| Compound | Space group | Theory | Remark | Net magnetic moment [μB per formula unit] |
|---|---|---|---|---|
| tetragonal Pd₅SbSi | P4/mmm, No. 123 | r2SCAN meta-GGA | - | 0.00 |
| Cs2Sc2PaTe6 | C2/m | r2SCAN+rVV10 | - | 1.00 |
| Tl2PbNpS4 | P2/m | r2SCAN+rVV10 | - | 0.00 |
| orthorhombic O₄TaTi | Pmmm, No. 47 | DFT (PBEsol) | - | 0.32 |
| KLiSeO3 | Cmc21 | r2SCAN meta-GGA | - | 0.00 |
| TlAuNpTe3 | P21/m | r2SCAN+rVV10 | - | 3.26 |
| rhombohedral CaMnN₂ | R3̄m, No. 166 | HSE06 hybrid DFT | - | 0.00 |
| tetragonal bismuth zinc titanate | I4mm, No. 107 | r2SCAN+rVV10 | - | 0.00 |
| monoclinic Ag₄GdMg₅ | C2/m, No. 12 | r2SCAN meta-GGA | the magnetic order is undecided | 0.00 |
| monoclinic AgF₁₁FeTi₂ | C2/m, No. 12 | r2SCAN meta-GGA | another spin order may be lower | 4.00 |
| K2PdI4 | P4/mmm | r2SCAN+rVV10 | - | 0.00 |
| rhombohedral Co₄Ge₃Sb₆Se₃ | R3̄, No. 148 | r2SCAN+rVV10 | - | 0.00 |
| Na4RuIrO6 | C2 | MS2 | another spin order may be lower | 3.02 |
| FeCoPdNi | Pmmm | LAK | another spin order may be lower | 5.90 |
| tetragonal Ag₂Se₄SiZn | I4̄, No. 82 | r2SCAN+rVV10 | - | 0.00 |
| Ba2HfTaO6 | P4/mmm | r2SCAN meta-GGA | - | 0.00 |
| rhombohedral BiCInZr₂ | R3m, No. 160 | r2SCAN meta-GGA | - | 0.00 |
| hexagonal CoCu₃ | P6̄m2, No. 187 | AM05 | other calculations of this phase find no net moment | 1.48 |
| KCu5S3 | Cmcm | r2SCAN meta-GGA | - | 0.00 |
| InTiF4 | Pnna | r2SCAN+U | - | 0.00 |
| monoclinic BiBr₂Sb | C2/m, No. 12 | HSEsol | - | 0.00 |
| trigonal Mo₂Se₁₀Sn₂V | P3̄m1, No. 164 | r2SCAN+rVV10 | another spin order may be lower | 1.47 |
| GeSiTe3 | R-3 | r2SCAN+rVV10 | - | 0.00 |
| Y2FeGa6 | Fm-3m | r2SCAN meta-GGA | - | 2.21 |